Calculated properties

crystal, symmetry, case, method, remark, result
C2NF3, Pnma, -, HSE06+D3, -, net spin moment 0.00 μB per atom
Ti0.5Zr1.5InN, P63/mmc, random alloy, r2SCAN, -, "mixing energy 25.0 meV per atom; regular solution parameter Ω 0.267 eV per shared site; theoretical density 7.19 g cm⁻³; deviation from Vegard's law, (V − V_Vegard)/V_Vegard 0.5 %"
Ca2Ir4GeSi3, P-4m2, -, r2SCAN, -, unscreened Drude plasma energy 4.08 eV; unscreened plasma energy (minimum over polarisation directions) 2.19 eV; position of the lowest plasmon resonance 19.24 eV; Q_LSP (−ε′/ε″) at 633 nm 0.26; total solar absorptance of an opaque surface 41 %; daylight transmittance of a 10 nm film 32 %
CaWO4(001) [I41/a] covered by LaBi(100) [Fm-3m], -, -, r²SCAN+rVV10, this method failed a lab check: work of separation, interfacial work of separation 0.607 J m-2
SnPbGe4S2Te4, Cm, -, HSE06, -, lowest optical-branch frequency at the BZ center (negative for an imaginary mode) 41.80 cm^-1
Mo3RuIrPt, Amm2, -1.2% uniaxial strain along [001], r2SCAN, -, "density of electronic states g(E) within roughly 0.4 eV on either side of the Fermi level 0.756 states/eV per atom; uniaxial stress (+ tensile, − compressive) -4.268 GPa"
ZrNi4, Imma, -, r2SCAN, -, average volume of zirconium atoms by Bader partitioning 12.2 Å³; average volume of nickel atoms by Bader partitioning 12.5 Å³
KTlTeSe4, Cm, -, PET-OMat-S (machine-learned potential), -, K0 17 GPa
pyrite-type manganese diselenide, Pa-3, geometry optimized with r2SCAN, B3LYP, -, computed band gap Eg 1.95 eV
Ni5Ir3, P4/mmm, -, r2SCAN, -, unscreened Drude plasma energy 6.13 eV; unscreened plasma energy (minimum over polarisation directions) 5.35 eV; position of the lowest plasmon resonance 21.81 eV; Q_LSP (−ε′/ε″) at 633 nm 0.70; total solar absorptance of an opaque surface 24 %; daylight transmittance of a 10 nm film 14 %
KCd(NO2)3, R3, -, r²SCAN shifted to the HSE06 gap, -, photon energy hν at the 1 per micron onset of direct absorption 4.16 eV; computed absorption onset relative to the band gap 0.02 eV; photon energy hν at the 10 per micron onset of direct absorption 5.05 eV; direct absorption coefficient at 589 nm 0.00 per μm; ideal solar cell efficiency for a 0.5 μm thick absorber with direct absorption only 0.0 %
YZn2Ge2, Cmcm, -, r2SCAN, -, mean Bader effective charge QB of Y 1.62 e; mean Bader effective charge QB of Zn 0.00 e; mean Bader effective charge QB of Ge -0.81 e